DFT results

| crystal | theory | result | experimental value |
|---|---|---|---|
| Mn3Al2Si3O12 garnet | RPBE | formation enthalpy -2.2 eV/atom | formation enthalpy = -5686.9 kJ/mol (spessartine, 298 K) |
| rhombohedral RbLaO2(10-14) covered by trigonal Si3N4(10-10) | r2SCAN+rVV10 | ideal work of separation 2.06 J/m^2; minimum interfacial distance 1.62 Å; interfacial dipole shift 2.74 eV | - |